{"formula": "gallium orthovanadate (GaVO4)", "sg": "No. 82", "xc": "r2SCAN meta-GGA", "remark": "signs depend on the cell's orientation", "Pockels tensor component r13 (electronic part) [pm/V]": -1.09, "Pockels tensor component r41 (electronic part) [pm/V]": -1.18, "Pockels tensor component r63 (electronic part) [pm/V]": -1.20, "Pockels tensor component r51 (electronic part) [pm/V]": -1.07}
{"formula": "ZrTiSnO6", "sg": "P42nm", "xc": "r2SCAN meta-GGA", "remark": "signs depend on the cell's orientation", "Pockels tensor component r33 (electronic part) [pm/V]": -0.18, "Pockels tensor component r13 (electronic part) [pm/V]": -0.49, "Pockels tensor component r51 (electronic part) [pm/V]": -0.43}